A substitutional nitrogen impurity at the sulfur site (N$_{S}$) in SrSc$_2$S$_4$ (space group #62) (site 4c at 0.09 0.25 0.57, in the growth that favours it most) was studied in r2SCAN with HSE06 band edges (remark: further charges may be stable), where its formation energy for E$_F$ in the middle of the band gap equals 1.67 eV.
Ti2PdSi2 (space group P4/mbm) was studied in DFT (r2SCAN), where its CIELAB lightness equals 75, its CIELAB a* equals 2, its CIELAB b* equals 4 and its C*$_{ab}$ equals 4.